First-principles data

crystal	space group	case	functional	work function φ [eV]
ScPt2In2	P-3m1	(0001) surface	r2SCAN+rVV10	4.17